Calculated properties

## BaCaAsF in P4/nmm
LDA results
lowest optical phonon frequency at Γ (imaginary shown as negative): 47.52 cm^-1

## TiNBr in R-3m, at the lattice parameters of ZrNBr
LDA results
lowest optical phonon frequency at Γ (imaginary shown as negative): 84.32 cm^-1

## TaNb3C4 in Pm-3m
r²SCAN results
lowest optical phonon frequency at Γ (imaginary shown as negative): 168.5 cm^-1

## LaCo in R-3m
PET-OMat-S (machine-learned potential) results
lowest optical phonon frequency at Γ (imaginary shown as negative): 30.63 cm^-1

## LiZnAsO4 in I-4, at the lattice parameters of LiZnPO4
AM05 results
lowest optical phonon frequency at Γ (imaginary shown as negative): 152.2 cm^-1

## CdSn3S4 in P4/mmm
r²SCAN results
lowest optical phonon frequency at Γ (imaginary shown as negative): -85.90 cm^-1

## SrZn5 in P6/mmm
GGA-PBEsol results
lowest optical phonon frequency at Γ (imaginary shown as negative): 92.66 cm^-1

## zircon-type ScVO4 in I41/amd
HSE results
lowest optical phonon frequency at Γ (imaginary shown as negative): 117.7 cm^-1

## Ti3GaC2 in P63/mmc
HSE results
lowest optical phonon frequency at Γ (imaginary shown as negative): 79.23 cm^-1

## VNi6Bi in P4/mmm, -3% (001) biaxial strain
r²SCAN results
lowest optical phonon frequency at Γ (imaginary shown as negative): -58.61 cm^-1

## Zr3MoRu2 in P4/mmm
HSE results
lowest optical phonon frequency at Γ (imaginary shown as negative): 83.57 cm^-1

## Hf2S in P63/mmc, +0.75% (0001) biaxial strain
r²SCAN results
lowest optical phonon frequency at Γ (imaginary shown as negative): 79.60 cm^-1

## Pb4GeS3Se2 in I4mm
PET-OMAD-S (machine-learned potential) results
lowest optical phonon frequency at Γ (imaginary shown as negative): -98.63 cm^-1

## Ag2CdSiSe4 in I-42m
GGA-PBEsol results
lowest optical phonon frequency at Γ (imaginary shown as negative): 26.65 cm^-1

## A15 V3Au, -1.2% (001) biaxial strain
GGA-PBEsol results
lowest optical phonon frequency at Γ (imaginary shown as negative): 76.54 cm^-1

## MoPtAl2 in P4/mmm, -1% (001) biaxial strain
HSEsol+SOC results
lowest optical phonon frequency at Γ (imaginary shown as negative): 107.8 cm^-1

## InGaAlAs3 in P3m1
GGA-PBEsol results
lowest optical phonon frequency at Γ (imaginary shown as negative): 43.58 cm^-1
mean κ_lat (T = 300 K): 17.30 W/(m K)
lattice thermal conductivity perpendicular to the c axis at 300 K: 19.00 W/(m K)
κ_L along the c axis at 300 K: 13.87 W/(m K)
directionally averaged lattice thermal conductivity at 300 K without isotope scattering: 17.39 W/(m K)

## Ca6Mg2C in Fm-3m
SOGGA results
lowest optical phonon frequency at Γ (imaginary shown as negative): 47.33 cm^-1

## KNaTiF6 in P312
r²SCAN results
lowest optical phonon frequency at Γ (imaginary shown as negative): 53.85 cm^-1
mean electronic dielectric constant ε_∞: 1.966
static refractive index n(0) averaged over directions: 1.402
double refraction (n_e − n_o): -0.019

## HfZr2SiC4 in P3m1
r²SCAN results
lowest optical phonon frequency at Γ (imaginary shown as negative): 53.15 cm^-1

## Ti4NbCo3 in P4/mmm
GGA-PBEsol results
lowest optical phonon frequency at Γ (imaginary shown as negative): 77.90 cm^-1

## Gd2MnNi2 in Immm
MACE-MPA-0 (machine-learned potential) results
remark: doubtful: it relaxed to a cell whose proportions differ from the given one's by over 8%
lowest optical phonon frequency at Γ (imaginary shown as negative): 86.54 cm^-1

## Pb2Sn2HgS5 in Cm
HSE results
lowest optical phonon frequency at Γ (imaginary shown as negative): 26.64 cm^-1

## HfMoSe2Te2 in P3m1
r2SCAN+rVV10 results
lowest optical phonon frequency at Γ (imaginary shown as negative): 23.37 cm^-1

## rocksaline MgMoN2, +2.4% (11-20) biaxial strain
GGA-PBEsol results
lowest optical phonon frequency at Γ (imaginary shown as negative): 108.0 cm^-1
mean κ_lat (T = 300 K): 40.82 W/(m K)
lattice thermal conductivity perpendicular to the c axis at 300 K: 50.95 W/(m K)
κ_L along the c axis at 300 K: 20.57 W/(m K)
directionally averaged lattice thermal conductivity at 300 K without isotope scattering: 47.28 W/(m K)

## TlBiS2 in R-3m, 1 GPa
r²SCAN results
lowest optical phonon frequency at Γ (imaginary shown as negative): 41.90 cm^-1

## rock-salt ScSe in Fm-3m, +2% biaxial strain in the (001) plane, other dimensions held
HSE results
lowest optical phonon frequency at Γ (imaginary shown as negative): 216.3 cm^-1

## w-BN in P63mc
PET-OMat-S (machine-learned potential) results
lowest optical phonon frequency at Γ (imaginary shown as negative): 456.2 cm^-1

## Au4Pd3 in I4/mmm
r²SCAN results
lowest optical phonon frequency at Γ (imaginary shown as negative): 38.86 cm^-1

## RbAgSb2S4 in C2
r²SCAN results
lowest optical phonon frequency at Γ (imaginary shown as negative): -48.35 cm^-1

## Y4TiAl5 in P4/mmm
PET-OMat-S (machine-learned potential) results
lowest optical phonon frequency at Γ (imaginary shown as negative): 67.96 cm^-1

## Mn2CoGa in P4mm
MACE-MPA-0 (machine-learned potential) results
lowest optical phonon frequency at Γ (imaginary shown as negative): 145.6 cm^-1